Within DFT-r2SCAN, YZr2N3 (I4/mmm) is found to have a plasma frequency ωp of 6.3 eV, an rms electron speed at EF of 0.88 ×10⁶ m/s, a logarithmic average phonon frequency ω_log of 29 meV, an Allen–Dynes root-mean-square phonon frequency ω2 of 37 meV, a λ⟨ω²⟩ of 960 meV² and a phonon energy at 50% of the integrated e-ph coupling strength λ of 25 meV.